First-principles data

Task: estimate the DFT-r2SCAN result for CoIr$_9$Ti$_2$ [P4/mmm, tetragonal].
Answer: mean atoms-in-molecules (AIM) charge on Ti 1.64 e, mean atoms-in-molecules (AIM) charge on Co 0.65 e and mean atoms-in-molecules (AIM) charge on Ir -0.44 e